First-principles data

Q: What does r2SCAN give for orthorhombic Cs2ThF6 [Immm, No. 71] (temp. 300 K)?
A: The frequency at 50% cumulative lattice thermal conductivity is 33 cm^-1 and the frequency at 90% cumulative lattice thermal conductivity is 229 cm^-1.

Task: estimate the HSE06+D3(BJ) result for triclinic C12H8Br2AuN4 [P-1] (under an applied pressure of 7.5 GPa) (remark: doubtful: the average over energy may be far from the value at the Fermi level itself, and can even change the other way).
Answer: DOS near E<sub>F</sub> (about ±0.4 eV) 0.101 states/eV per atom

Q: What does r²SCAN+rVV10 shifted to the HSE06 gap give for C14H14O2Se [P-1]?
A: The refractive index (589 nm, 36° from c) is 1.61, the refractive index at 589 nm in a direction 35° from the a axis is 1.88 and the n(589 nm) at 16° from the b axis is 2.17.

Task: estimate the r2SCAN result for YNi<sub>2</sub>Ge<sub>3</sub> [I4/mmm].
Answer: shear modulus μ 61.3 GPa, E-modulus 158 GPa, negative ratio of transverse to axial strain 0.28, ρ 7.18 g/cc, K 120 GPa and elastic anisotropy index Aᵁ 0.39

Task: estimate the r²SCAN+U+rVV10 result for CoSnNbO6 [P-31m].
Answer: E<sub>form</sub> -2.03 eV atom⁻¹

Q: What does r2SCAN give for YMg<sub>3</sub>N<sub>3</sub> [R-3m]?
A: The volume is 13.2 A^3/atom.

Q: What does PBEsol give for SrAlSn<sub>3</sub> [I4mm]?
A: The volume is 28.1 A^3/atom.

Task: estimate the r²SCAN shifted to the HSE06 gap result for RbOCN [Ima2].
Answer: direct absorption edge (α = 1 μm⁻¹) 6.88 eV, calculated absorption threshold measured from the band-gap energy 0.73 eV, direct absorption edge (α = 10 μm⁻¹) 7.87 eV, linear absorption coefficient (direct transitions, 589 nm) 0.00 per μm and ideal solar cell efficiency for a 0.5 μm thick absorber with direct absorption only 0.0 %

Q: What does PET-OMat-S (machine-learned potential) give for NiCu<sub>2</sub>Sn<sub>4</sub> [C2/m]?
A: The lowest optical phonon frequency at Γ (imaginary shown as negative) is 52.92 cm^-1.

Q: What does r2SCAN give for GaAlNP [P3m1] (on the lattice of GaAlNAs)?
A: The average nearest-neighbor distance ⟨d<sub>NN</sub>⟩ is 2.079 angstrom and the average nearest-neighbor distance at the 4-coordinate P site is 2.319 angstrom.

Task: estimate the r2SCAN result for Mg<sub>2</sub>Ir<sub>2</sub>Al [P4/mbm] (remark: metallic, and in good metals electrons carry most of the heat).
Answer: B/G 2.14, v<sub>l</sub> 4.81 km/s, transverse sound velocity 2.58 km/s, average sound speed v<sub>avg</sub> 2.88 km/s, θ<sub>D</sub> 335 K and minimum phonon thermal conductivity 0.85 W m⁻¹ K⁻¹

Q: What does r²SCAN+rVV10 give for P6/mmm YSi2(10-10) on P-4m2 InGaP2(001) [zincblende (100)]?
A: The d<sub>min</sub> (film–substrate) is 2.33 angstrom and the interface dipole (ID) is 0.589 eV.

Task: estimate the r²SCAN+rVV10 with HSE06 band edges result for a Bi(0001) contact to ML PbI<sub>2</sub> (remark: this method failed a lab check: a barrier's change between two contacts, against spectra).
Answer: barrier height Φ<sub>Bp</sub> 2.67 eV

Experimentally, GaN (P63mc) has a thermal conductivity of 200 W/(m K) (along c).
Q: What does r2SCAN give for alpha-GaN (temperature: 300, grain: 20)?
A: The lattice thermal conductivity along the c axis at 300 K (BTE, r2SCAN) is 232.34 W m⁻¹ K⁻¹.

Task: estimate the r2SCAN result for a Ba<sub>4</sub>Mn<sub>3</sub>ScO<sub>12</sub>(10-11) slab [R-3m] (top layer a half layer of Sc, then Ba).
Answer: mean in-plane tensile surface stress 0.3 N/m

Task: estimate the HSE06 result for Sr2PtPd3 [R-3m].
Answer: lowest optical phonon frequency at Γ (imaginary shown as negative) 68.54 cm^-1

Q: What does r²SCAN+rVV10 give for a BaSnS<sub>3</sub>(112) slab [Pnma] (top layer a half layer of S, then a half layer of S and 2 S)?
A: The out-of-plane displacement of outer sulfur atoms (positive away from the slab centre) is 0.23 angstrom.

Task: estimate the OFR2 result for Ba<sub>3</sub>Mg<sub>2</sub> [P4/mmm] (remark: doubtful: it includes the strain energy of another functional's geometry).
Answer: E<sub>form</sub> -0.04 eV atom⁻¹

Task: estimate the r²SCAN+U result for KNpO3 [Pnma].
Answer: O 2p electron count per atom (filled states) 4.6 and centroid of the occupied O 2p PDOS (E<sub>VBM</sub> = 0) -2.96 eV

Task: estimate the r²SCAN with HSE06 band edges result for a Va<sub>O</sub> center in ceria (CeO<sub>2</sub>) (remark: further charges may be stable).
Answer: no-phonon line energy for hole trapping by the defect in charge state +1 2.98 eV, reorganization energy for hole capture by the q = +1 defect 0.55 eV, avg. phonon energy (h⁺ capture at q = +1) 63 meV, Huang–Rhys factor S (lower bound, hole capture, q = +1) 8.7, ΔE<sub>b</sub> (classical, nonradiative hole capture, q = +1) 2.70 eV and free-to-bound emission peak (radiative hole capture, initial q = +1) 2.43 eV

Q: What does r²SCAN+rVV10 with HSE06 band edges give for a F<sub>Te</sub> center in CaTe<sub>2</sub> [Pa-3]?
A: The (+/-) charge transition level above the VBM is 0.56 eV and the (+/-) charge transition level below the CBM is 2.03 eV.

Task: estimate the optB86b-vdW result for ZnGaSnBi<sub>3</sub> [Imm2].
Answer: DOS near E<sub>F</sub> (about ±0.2 eV) 0.156 states/eV per atom

Q: What does PBEsol give for TiPt<sub>6</sub>Pd [P4/mmm]?
A: The single-crystal elastic constant C33 is 367.6 GPa, the single-crystal elastic constant C44 is 125.3 GPa, the isotropic Poisson ratio (VRH) is 0.330, the longitudinal sound speed in the polycrystalline material is 4.666 km/s, the transverse elastic wave velocity in the polycrystal is 2.352 km/s and the Debye temperature (elastic) is 319.6 K.

Task: estimate the r²SCAN + SOC result for electrons as charge carriers in InSb<sub>2</sub>Se [C2/m] (remark: The undoped crystal's own electrons and holes change the coefficient by 10 μV/K or more up to 10¹⁹ per cm³ at 300 K, up to 10²⁰ at 600 K and up to 10²⁰ at 900 K, and the second set's often at heavier doping and lower temperature too. Those values, of which some even have their sign reversed, hang on the overlap, and on giving electrons and holes the same relaxation time. r2SCAN can close a real gap. HSE06 gives these bands a gap of 0.17 eV).
Answer: S at carrier concentration 1e+18 cm⁻³ and T = 300 K 17 μV/K, S at carrier concentration 1e+19 cm⁻³ and T = 300 K -48 μV/K, S at carrier concentration 1e+20 cm⁻³ and T = 300 K -84 μV/K and S at carrier concentration 1e+21 cm⁻³ and T = 300 K -38 μV/K